Computed values

r²SCAN predicts that Bi2SnRh3 (space group Cmcm) has an average Bader charge of Rh of -0.54 e, an average Bader charge of Sn of 0.67 e and an average Bader charge of Bi of 0.48 e.

r2SCAN+rVV10 gives Bi4In2Ca3 (space group Pnnm) a PDOS(EF) of calcium 3d orbitals per eV per atom of Ca of 0.008, a PDOS(EF) of indium 5s orbitals per eV per atom of In of 0.015, a PDOS(EF) of indium 5p orbitals per eV per atom of In of 0.009, a PDOS(EF) of bismuth 6s orbitals per eV per atom of Bi of 0.002 and a PDOS(EF) of bismuth 6p orbitals per eV per atom of Bi of 0.038.

r2SCAN+rVV10 predicts that InY6Se5 (space group C2/m) has a bulk modulus K of 76 GPa.

r²SCAN predicts that Mg4Ir3Zn (space group I4/mmm) has a PDOS(EF) of iridium 5d orbitals per eV per atom of Ir of 0.30 and a PDOS(EF) of zinc 3d orbitals per eV per atom of Zn of 0.004.

r2SCAN+rVV10 with HSE06 band edges predicts that Fe incorporated on the Mg sublattice in zinc-blende MgTe has a zero-phonon transition energy for electron capture by the q = +1 defect of 2.46 eV, a Franck–Condon shift for electron capture at charge +1 of 0.27 eV, an avg. phonon energy (e⁻ capture at q = +1) of 28 meV, a lower-bound Huang-Rhys factor for capture of an electron by the defect with charge +1 of 9.6, a classical barrier for electron capture by multiphonon emission at a center of charge +1 of 4.44 eV and a free-to-bound emission peak (radiative electron capture, initial q = +1) of 2.19 eV.

r²SCAN predicts that Ga9Ir2Sr (space group P6/mmm) has a theoretical band-gap energy of 0.00 eV.

r²SCAN predicts that YScO3 (space group Ibca) has an electron DOS effective mass of 0.89 m0, a conduction band effective density of states Nc at 300 K of 2.1e+19 cm⁻³, a gap to the next-higher conduction band of 0.22 eV, a hole effective mass of 3.6 m0, a mdh* of 7.6 m0 and an effective density of states in the valence band at 300 K of 5.3e+20 cm⁻³.

r2SCAN+rVV10 predicts that amorphous Si50Al21La17Sr12 oxide (remark: a learned potential made the glass; this method failed its lab check; its conductivities tend to be low) has a κAF at 100 K of 0.378 W/m-K, a κAF at 150 K of 0.513 W/m-K, a κAF at 200 K of 0.608 W/m-K, a κAF at 250 K of 0.676 W/m-K, a κAF at 400 K of 0.796 W/m-K and a κAF at 500 K of 0.838 W/m-K.